Calculated properties

AuYbZn (Pnma) was studied in r²SCAN, where its density of states at the Fermi level equals 0.77 per eV per atom.

Within r²SCAN, C4Hf6P (Cmcm) is found to have a density of states at the Fermi level of 0.17 per eV per atom.

Ca2IrNPd (P4/mmm) was studied in r²SCAN, where its density of states at the Fermi level equals 0.32 per eV per atom.

Within r²SCAN, CZnZr3 (Cmmm) is found to have a density of states at the Fermi level of 0.54 per eV per atom.